AgAu5CuPd (space group C2/c, no. 15)
functional: DFT-PBEsol
remark: doubtful: it relaxed to a cell whose proportions differ from the given one's by over 8%
unit cell volume: 510.4 Å³
number of formula units Z: 4